rSCAN run on chalcopyrite MgSiP2 [I-42d] finished: unit cell volume (Z = 4) = 331.5 Å³
r²SCAN+rVV10 run on CrCo2Se4 [P-42m, #111] (remark: doubtful) finished: unit cell volume (Z = 1) = 156.1 Å³
BLYP run on CdScNaCl6 [P3, #143] finished: unit cell volume (9 atoms) = 217.8 Å³
DFT (r2SCAN) run on ZnCN2 [P42/mmc] finished: unit cell volume = 103.2 Å³, number of formula units Z = 2
SevenNet-l3i5 (machine-learned potential) run on AlGaNSb [P3m1, #156] finished: unit cell volume (4 atoms) = 75.11 Å³
DFT-PBEsol run on Zn2InMgCa [F222, #22] finished: unit cell volume (20 atoms) = 431.5 Å³
DFT (r2SCAN) run on Hg4SnSeTe4 [I4/mmm, #139] finished: unit cell volume (20 atoms) = 561.6 Å³
DFT-PBE run on Co3SrP [P4/nmm, #129] finished: unit cell volume = 155.1 Å³, number of atoms in the cell = 10, volume per atom = 15.51 Å³
PET-OMAD-S (machine-learned potential) run on AlV [Cmmm, #65] (remark: doubtful: it relaxed to a cell whose proportions differ from the given one's by over 8%) finished: unit cell volume = 55.34 Å³, number of formula units Z = 2
DFT (r2SCAN) run on NbTiO2 [R-3m, #166] finished: unit cell volume (hexagonal axes) = 424.8 Å³, number of atoms in the cell = 36
r²SCAN+U run on KFeC2O6 [R-3, #148] finished: unit cell volume (hexagonal axes, 30 atoms) = 366.3 Å³
DFT (r2SCAN) run on Nb4C3 [Pm-3m, #221] finished: unit cell volume = 87.99 Å³, number of formula units Z = 1
DFT (r2SCAN) run on Pt2LaCa [Amm2, #38] finished: unit cell volume = 192.0 Å³, number of formula units Z = 2
DFT (r2SCAN) run on ScGe4Te2 [P-3m1, #164] finished: unit cell volume (Z = 2) = 377.2 Å³
r²SCAN+rVV10 run on Ge2MgSe2Te [Immm, #71] finished: unit cell volume (12 atoms) = 278.4 Å³, volume per atom = 23.20 Å³
MACE-MPA-0 (machine-learned potential) run on titanium mononitride (TiN) finished: unit cell volume (Z = 4) = 76.22 Å³
DFT (r2SCAN) run on Al6MgCa2C6 [P-31m, #162] finished: unit cell volume = 187.7 Å³, number of atoms in the cell = 15
DFT-PBEsol run on In2ScGaN4 [I-4m2, #119] finished: unit cell volume (16 atoms) = 184.8 Å³
DFT-PBE run on Ga3InTe4 [I-42m, #121] finished: unit cell volume = 478.6 Å³, number of formula units Z = 2
DFT (r2SCAN) run on ordered Ta0.4Nb0.6 [C2/m, #12] finished: unit cell volume (20 atoms) = 360.6 Å³
MACE-MPA-0 (machine-learned potential) run on Al2BAs3 [P3m1, #156] finished: unit cell volume (6 atoms) = 122.9 Å³
hybrid DFT (HSE06) run on TlRbI2Br2 [Pnma, #62] finished: unit cell volume (Z = 4) = 1199 Å³, volume per atom = 49.95 Å³
DFT (LDA) run on CdSnO2 [Cm, #8] finished: unit cell volume = 244.9 Å³, number of atoms in the cell = 16
PET-MAD-S 1.6 (machine-learned potential) run on Sn2Ni3 [Pnma, #62] finished: unit cell volume = 296.8 Å³, number of atoms in the cell = 20, volume per atom = 14.84 Å³
DFT-PBE run on AlGa3N2As2 [P3m1, #156] finished: unit cell volume = 138.0 Å³, number of formula units Z = 1
DFT (r2SCAN) run on La2Ga3Si [P-6m2] finished: unit cell volume = 139.0 Å³, number of formula units Z = 1, volume per atom = 23.17 Å³
DFT (r2SCAN) run on Zn2Rh3Ge [P4/nmm, #129] finished: unit cell volume (Z = 2) = 160.4 Å³
r²SCAN+rVV10 run on TlKCl2 [I4/mmm, #139] finished: unit cell volume (16 atoms) = 428.0 Å³, volume per atom = 26.75 Å³
PET-MAD-S 1.6 (machine-learned potential) run on Au4RbKCs2Se4 [Imm2, #44] finished: unit cell volume (24 atoms) = 826.2 Å³, volume per atom = 34.42 Å³
HSEsol run on Ca2PtAuP2 [Amm2] finished: unit cell volume (12 atoms) = 239.2 Å³
MACE-MPA-0 (machine-learned potential) run on MgAu2SiSSe3 [Cm] finished: unit cell volume = 396.2 Å³, number of formula units Z = 2, volume per atom = 24.76 Å³
DFT (r2SCAN) run on La2YScO6 [P-6m2] finished: unit cell volume (10 atoms) = 196.8 Å³, volume per atom = 19.68 Å³